We ran DFT-r2SCAN on Fe2P-type Mn2P in P-62m and found that its total spin moment per formula unit is 4.12 μB.
We ran WC on MnFe3 in P4/mmm (remark: other calculations of this phase find no net moment) and found that its total spin moment per formula unit is 7.10 μB.
When Zn2SiO4 in I-42m is calculated with DFT-r2SCAN, the total spin moment per formula unit is 0.00 μB.
We ran DFT-HSE06 on Zn(IO3)2 in P21 and found that its total spin moment per formula unit is 0.00 μB.
When Ti5CuZn2 in I4/mmm is calculated with DFT-r2SCAN, the total spin moment per formula unit is 0.00 μB.
We ran DFT-r2SCAN on Mn2CoSnC in C2/m and found that its total spin moment per formula unit is 0.00 μB.
When Au7Sn2C in P-3 is calculated with DFT-r2SCAN, the total spin moment per formula unit is 0.00 μB.
We ran DFT-r2SCAN on Ca7Zr3Sb2O18 in P1 and found that its total spin moment per formula unit is 0.00 μB.
We ran HSEsol on HfMoTi2O8 in Cmm2 (remark: another spin order may be lower) and found that its total spin moment per formula unit is 2.00 μB.
When Hf2TcIr in Fm-3m is calculated with DFT-r2SCAN, the total spin moment per formula unit is 0.00 μB.
When Ti3Ta2S7 in P3m1 is calculated with r2SCAN+D4 (remark: the magnetic order is undecided), the total spin moment per formula unit is 1.99 μB.
When B20 RhSi in P213 is calculated with DFT-PBEsol, the total spin moment per formula unit is 0.00 μB.
We ran MS1 on Cu3SeF8 in C222 (remark: another spin order may be lower) and found that its total spin moment per formula unit is 1.00 μB.
When SiI2 in P-3m1 is calculated with rev-vdW-DF2, the total spin moment per formula unit is 0.00 μB.
When BiSc3(BO3)4 in R32 is calculated with r2SCAN+rVV10, the total spin moment per formula unit is 0.00 μB.
We ran DFT-PBE on KCrSe2 in R3m and found that its total spin moment per formula unit is 3.0 μB.
We ran DFT (LDA) on Fe2Ga2S5 in P-3m1 (remark: not the ground state) and found that its total spin moment per formula unit is 0.00 μB.
We ran DFT-r2SCAN on Na3CoH6 in Fm-3m and found that its total spin moment per formula unit is 0.00 μB.
We ran DFT-PBE on NaMgMn2Te4 in I-4 and found that its total spin moment per formula unit is 9.00 μB.
We ran r2SCAN+rVV10 on Y2Co2Se5 in P-4m2 and found that its total spin moment per formula unit is 0.00 μB.
We ran r2SCAN+rVV10 on TlTe3 in Cmcm and found that its total spin moment per formula unit is 0.00 μB.
We ran r2SCAN+rVV10 on Sn3O2 in P2/m and found that its total spin moment per formula unit is 0.00 μB.
We ran MS1 on Fe4Co8SiGe3 in Pm-3m and found that its total spin moment per formula unit is 23.97 μB.
We ran rev-vdW-DF2 on TeSe4 in Cc and found that its total spin moment per formula unit is 0.00 μB.